With r2SCAN shifted to the HSE06 gap, we obtain for C6CoK2N6Na [No. 14] a long-wavelength limit of the optical refractive index n_∞ of 1.61, an electronic dielectric constant of 2.59, an index of refraction at 589 nm of 1.63, a static electronic birefringence of 0.015, an optical anisotropy Δn (589 nm) of 0.016 and an Abbe number V_d of 51.
Calculations on K3Ag3P2 [R-3m] with r2SCAN+rVV10 shifted to the HSE06 gap yield a long-wavelength limit of the optical refractive index n_∞ of 2.73, an electronic dielectric constant of 7.44, an index of refraction at 589 nm of 3.41, a static electronic birefringence of 0.191, an optical anisotropy Δn (589 nm) of 0.666 and an absorption threshold for vertical transitions at α = 1 μm⁻¹ of 1.74 eV.
With r2SCAN shifted to the HSE06 gap, we obtain for F6Rb3Y [No. 225] a long-wavelength limit of the optical refractive index n_∞ of 1.40, an electronic dielectric constant of 1.97, an index of refraction at 589 nm of 1.41, an Abbe number V_d of 92, an absorption threshold for vertical transitions at α = 1 μm⁻¹ of 7.94 eV and a theoretical energy difference ΔE (absorption onset minus band gap) of 0.07 eV.
Calculations on C11H11FN2O [No. 4] with r2SCAN+rVV10 shifted to the HSE06 gap yield a long-wavelength limit of the optical refractive index n_∞ of 1.73, an electronic dielectric constant of 3.00, an index of refraction at 589 nm of 1.77, a static electronic birefringence of 0.267, an optical anisotropy Δn (589 nm) of 0.292 and an Abbe number V_d of 29.
Calculations on F8GdNaPd2 [No. 97] with r2SCAN shifted to the HSE06 gap yield a long-wavelength limit of the optical refractive index n_∞ of 1.65, an electronic dielectric constant of 2.71, an index of refraction at 589 nm of 1.67, a static electronic birefringence of 0.068, an optical anisotropy Δn (589 nm) of 0.076 and an Abbe number V_d of 39.
Calculations on CaLa3Co2O8 [Cm] with r2SCAN+U shifted to the HSE06 gap yield a long-wavelength limit of the optical refractive index n_∞ of 2.46, an electronic dielectric constant of 6.07, a static electronic birefringence of 0.507, an optical anisotropy Δn (589 nm) of 0.727 and an absorption threshold for vertical transitions at α = 1 μm⁻¹ of 1.78 eV.
With r2SCAN+rVV10 shifted to the HSE06 gap, we obtain for BaSrTe4 [No. 125] a long-wavelength limit of the optical refractive index n_∞ of 2.82, an electronic dielectric constant of 7.94, an index of refraction at 589 nm of 3.62, a static electronic birefringence of 0.622, an optical anisotropy Δn (589 nm) of 1.258 and an absorption threshold for vertical transitions at α = 1 μm⁻¹ of 1.97 eV.
Calculations on BrGaH4 [No. 1] with r2SCAN+rVV10 shifted to the HSE06 gap yield a long-wavelength limit of the optical refractive index n_∞ of 1.89, an electronic dielectric constant of 3.57, an index of refraction at 589 nm of 1.98, a static electronic birefringence of 0.237, an optical anisotropy Δn (589 nm) of 0.284 and an Abbe number V_d of 14.
Calculations on MnBrCl [C2/m] with r2SCAN+U+rVV10 shifted to the HSE06 gap yield a long-wavelength limit of the optical refractive index n_∞ of 1.89, an electronic dielectric constant of 3.56, an index of refraction at 589 nm of 1.92, a static electronic birefringence of 0.045, an optical anisotropy Δn (589 nm) of 0.050 and an Abbe number V_d of 34.
With r2SCAN+rVV10 shifted to the HSE06 gap, we obtain for EuI6Sr2 [No. 12] a long-wavelength limit of the optical refractive index n_∞ of 1.81, an electronic dielectric constant of 3.27, an index of refraction at 589 nm of 1.85, a static electronic birefringence of 0.026, an optical anisotropy Δn (589 nm) of 0.033 and an Abbe number V_d of 28.
With r2SCAN+rVV10 shifted to the HSE06 gap, we obtain for Np2Rb3S6Y [No. 12] a long-wavelength limit of the optical refractive index n_∞ of 2.31, an electronic dielectric constant of 5.35, an index of refraction at 589 nm of 2.61, a static electronic birefringence of 0.328, an optical anisotropy Δn (589 nm) of 0.615 and an absorption threshold for vertical transitions at α = 1 μm⁻¹ of 1.79 eV.
With r2SCAN shifted to the HSE06 gap, we obtain for O5SrTi2 [No. 63] a long-wavelength limit of the optical refractive index n_∞ of 2.18, an electronic dielectric constant of 4.75, an index of refraction at 589 nm of 2.25, a static electronic birefringence of 0.055, an optical anisotropy Δn (589 nm) of 0.063 and an Abbe number V_d of 21.
Calculations on FNSi [No. 31] with r2SCAN+rVV10 shifted to the HSE06 gap yield a long-wavelength limit of the optical refractive index n_∞ of 1.67, an electronic dielectric constant of 2.80, an index of refraction at 589 nm of 1.69, a static electronic birefringence of 0.125, an optical anisotropy Δn (589 nm) of 0.131 and an Abbe number V_d of 70.
Calculations on VSBr [P21/m] with r2SCAN+rVV10 shifted to the HSE06 gap yield a long-wavelength limit of the optical refractive index n_∞ of 2.66, an electronic dielectric constant of 7.07, an index of refraction at 589 nm of 3.20, a static electronic birefringence of 0.486, an optical anisotropy Δn (589 nm) of 1.433 and an absorption threshold for vertical transitions at α = 1 μm⁻¹ of 1.51 eV.
With r2SCAN+U+rVV10 shifted to the HSE06 gap, we obtain for Cl6CrRh [No. 5] a long-wavelength limit of the optical refractive index n_∞ of 2.12, an electronic dielectric constant of 4.51, an index of refraction at 589 nm of 2.22, a static electronic birefringence of 0.117, an optical anisotropy Δn (589 nm) of 0.144 and an Abbe number V_d of 15.
Calculations on Ba2CeSnO6 [Fm-3m] with r2SCAN shifted to the HSE06 gap yield a long-wavelength limit of the optical refractive index n_∞ of 1.99, an electronic dielectric constant of 3.97, an index of refraction at 589 nm of 2.04, an Abbe number V_d of 32, an absorption threshold for vertical transitions at α = 1 μm⁻¹ of 4.58 eV and a theoretical energy difference ΔE (absorption onset minus band gap) of 0.30 eV.